| Formula | Space group | Method | Result |
|---|---|---|---|
| Ba$_2$Mn$_2$As$_3$F | Imm2, no. 44 | r2SCAN meta-GGA | unit cell volume 762.2 Å³; number of atoms in the cell 32 |
| CaZn$_2$Sb$_2$ | P-3m1, no. 164 | DFT-LDA | unit cell volume 120.1 Å³; number of formula units Z 1 |